Computed values

| crystal | space group | method | result |
|---|---|---|---|
| Co2IrO4 | Pnnm, no. 58 | r2SCAN+U | theoretical band gap 0.2 eV |
| Sc4Hf8Ta4C15 | P2/m | DFT-r2SCAN | formation energy from the elements -0.9 eV/atom |
| K4ThO4 | C2/m | SevenNet-0 (machine-learned potential) | incompressibility 29 GPa |
| Sr2Ir4Sn3Sb | P-4m2, no. 115 | DFT-r2SCAN | 4d-projected local density of states at the Fermi level per eV per strontium atom 0.40; 5d-projected local density of states at the Fermi level per eV per iridium atom 0.46; 5s-projected local density of states at the Fermi level per eV per tin atom 0.050; 5p-projected local density of states at the Fermi level per eV per tin atom 0.32; 5s-projected local density of states at the Fermi level per eV per antimony atom 0.029; 5p-projected local density of states at the Fermi level per eV per antimony atom 0.50 |